DFT results

Compound  Space group  Method  Result
CaPdF5  C2/c  DFT-PBEsol  volume of the conventional unit cell (28 atoms) 426.3 Å³; volume per atom 15.22 Å³
Cu<sub>2</sub>NiPbS<sub>4</sub>  I-4  DFT-PBEsol  volume of the conventional unit cell 305.6 Å³; number of formula units Z 2; volume per atom 19.10 Å³
La<sub>2</sub>PtSi<sub>2</sub>  C2/m  DFT-PBEsol  volume of the conventional unit cell 454.4 Å³; number of atoms in the cell 20
In<sub>4</sub>PbSn<sub>3</sub>  C222  AM05  volume of the conventional unit cell (16 atoms) 434.2 Å³; volume per atom 27.14 Å³
AgBiSbTe<sub>4</sub>  R3m  r2SCAN+D4  volume of the conventional unit cell (hexagonal axes, Z = 3) 644.9 Å³; volume per atom 30.71 Å³
B<sub>4</sub>Br<sub>4</sub>P<sub>2</sub>  P2<sub>1</sub>/c  r2SCAN+rVV10  volume of the conventional unit cell (40 atoms) 972.4 Å³
rhombohedral Ba2CeFe2O6 (barium cerium iron oxide)  R-3m, No. 166  r2SCAN+U  volume of the conventional unit cell (hexagonal axes) 564.6 Å³; number of formula units Z 3
GeN<sub>4</sub>Pb<sub>2</sub>Zr  Cm  MACE-MPA-0 (machine-learned potential)  volume of the conventional unit cell (16 atoms) 276.1 Å³
La<sub>4</sub>N<sub>7</sub>Nb<sub>2</sub>  P4/mmm  DFT (r2SCAN)  volume of the conventional unit cell (Z = 1) 207.3 Å³
La<sub>3</sub>Ru<sub>7</sub>  P-6  DFT (r2SCAN)  volume of the conventional unit cell 1431 Å³; number of atoms in the cell 70
Sc2ZrRu3  Cmmm  DFT (r2SCAN)  volume of the conventional unit cell 199.7 Å³; number of atoms in the cell 12; volume per atom 16.64 Å³
Y4Se5S  Pmc21  DFT (r2SCAN)  volume of the conventional unit cell 481.6 Å³; number of atoms in the cell 20; volume per atom 24.08 Å³
AlCo<sub>4</sub>FeMnSi  P4/mmm  DFT (r2SCAN)  volume of the conventional unit cell (Z = 1) 88.64 Å³
Mo<sub>2</sub>Si  P-3m1  MS2  volume of the conventional unit cell (3 atoms) 43.49 Å³
Ga<sub>5</sub>InP<sub>6</sub>  Cm  PET-OMat-S (machine-learned potential)  volume of the conventional unit cell 522.3 Å³; number of atoms in the cell 24
Si2N2O  Cmc21  DFT-PBE  volume of the conventional unit cell 243.5 Å³; number of atoms in the cell 20; volume per atom 12.18 Å³